Simulation summary

| Compound | Symmetry | System | Method | Density [g/cm³] | Mean distance to the nearest neighbour [Å] | Lattice constant a [Å] | Lattice constant c [Å] | Shortest distance from Si to another atom [Å] | experiment |
|---|---|---|---|---|---|---|---|---|---|
| 8H-SiC | P63mc, no. 186 | P63mc (form 1) before relaxation | PBEsol | 3.223 | 1.885 | 3.079 | 20.13 | 1.884 | a = 3.079, c = 20.147 Å (8H1 (ccch stacking)); SiC (4H, P63mc): density 3.211 g/cm³ |